LiYF4 (I41/a, tetragonal), on the r2SCAN structure / HSE06 / theoretical smallest direct gap 10.34 eV [experiment: optical gap 10.7 eV (single crystal, reflection spectra)]
ZnBeS2 (R3m) / HSE06 / theoretical smallest direct gap 4.49 eV
BaCa3Si10O6N12 (P1, triclinic) / HSE06 / theoretical smallest direct gap 5.13 eV / theoretical energy gap including spin-orbit interaction 4.64 eV
K2Mo2O5(SeO3)2 (Pnma) / r2SCAN / theoretical smallest direct gap 3.07 eV
Sc3InS6 (R3, rhombohedral) / HSE06 / theoretical smallest direct gap 2.83 eV
NaAlH4 (Cmcm, orthorhombic) / HSE06 / theoretical smallest direct gap 6.19 eV / theoretical energy gap including spin-orbit interaction 6.03 eV
Bi2MgO4 (C2/m, monoclinic) / HSE06 / theoretical smallest direct gap 3.74 eV
Na2TlNpBr6 (R3, rhombohedral) / HSE06 / theoretical smallest direct gap 3.80 eV
Bi2CuIrO6 (P21/c, monoclinic) / HSE06 / theoretical smallest direct gap 0.76 eV
zinc-blende AlSb, on the r2SCAN+rVV10 structure / CAM-B3LYP / theoretical smallest direct gap 4.69 eV [experiment: smallest direct gap 2.39 eV (zincblende, at zone centre, extrapolated to 0 K)]
FrBrCl (I4/mmm) / HSE06 / theoretical smallest direct gap 3.29 eV / theoretical energy gap including spin-orbit interaction 3.26 eV / theoretical lowest direct energy gap with spin–orbit effects 3.26 eV
Bi4Te5S (Cm, monoclinic) / HSE06 / theoretical smallest direct gap 0.91 eV / theoretical energy gap including spin-orbit interaction 0.00 eV
BiZrIrO6 (P-31c, trigonal) / HSE06 / theoretical smallest direct gap 0.75 eV
BaAu2O2 (I41/amd, tetragonal) / HSE06 / theoretical smallest direct gap 2.62 eV / theoretical energy gap including spin-orbit interaction 2.08 eV / theoretical lowest direct energy gap with spin–orbit effects 2.08 eV
K2Sc2ZrTe6 (C2/m, monoclinic) / HSE06 / theoretical smallest direct gap 1.52 eV / theoretical energy gap including spin-orbit interaction 0.66 eV / theoretical lowest direct energy gap with spin–orbit effects 1.17 eV
Hg3MoSe2F6 (P-1, triclinic) / HSE06 / theoretical smallest direct gap 1.71 eV
Cs4KReO6 (C2/m, monoclinic) / HSE06 / theoretical smallest direct gap 3.63 eV / theoretical energy gap including spin-orbit interaction 3.51 eV / theoretical lowest direct energy gap with spin–orbit effects 3.59 eV
Ac3Mg2TcO9 (P-3m1, trigonal) / HSE06 / theoretical smallest direct gap 1.46 eV
Ra3Si4P6 (P21/m, monoclinic) / r2SCAN+rVV10 / theoretical smallest direct gap 0.80 eV / theoretical energy gap including spin-orbit interaction 0.81 eV
Ra(H2PO2)2 (Ccce) / r2SCAN+rVV10 / theoretical smallest direct gap 5.35 eV / theoretical energy gap including spin-orbit interaction 5.11 eV
LiGa3SnP4 (P3m1, trigonal) / HSE06 / theoretical smallest direct gap 2.28 eV
In4Se3 (Pnnm, orthorhombic) / HSE06 / theoretical smallest direct gap 0.61 eV [experiment: band gap 0.65 eV (approximate)]
Na5Pr4Ge4O16F (I-4, tetragonal) / HSE06 (remark: 4f levels left out) / theoretical smallest direct gap 5.58 eV
BaSr3O4 (Cmmm, orthorhombic) / r2SCAN / theoretical smallest direct gap 3.17 eV
Lu6WO12 (R-3, rhombohedral) / HSE06 / theoretical smallest direct gap 4.42 eV
LiSi2N3 (Cc, monoclinic) / HSE06 / theoretical smallest direct gap 4.39 eV
Gd2ReO5 (I4/m, tetragonal) / HSE06 / theoretical smallest direct gap 2.08 eV / theoretical energy gap including spin-orbit interaction 1.91 eV
Ba3Bi(BO3)3 (R-3, rhombohedral) / HSE06 / theoretical smallest direct gap 4.65 eV / theoretical energy gap including spin-orbit interaction 3.89 eV / theoretical lowest direct energy gap with spin–orbit effects 3.91 eV
Ba3Mg2As2F4 (I4/mmm, tetragonal) / HSE06 / theoretical smallest direct gap 2.29 eV
SrCaBiI (R-3m, rhombohedral) / r2SCAN+rVV10 / theoretical smallest direct gap 2.34 eV / theoretical energy gap including spin-orbit interaction 1.71 eV
Na3CeY2Se6 (C2/m, monoclinic) / HSE06 / theoretical smallest direct gap 3.00 eV
C10H11Br2CuNO5S (P-1, triclinic) / HSE06 / theoretical smallest direct gap 2.94 eV